First-principles data

r2SCAN+rVV10 gives rhombohedral Cs3Pm3PuS8 in R-3m a first-neighbor distance r(Pu–S) of 2.72 Å, a first-neighbor distance r(Pm–S) of 2.82 Å and a first-neighbor distance r(Cs–S) of 3.49 Å.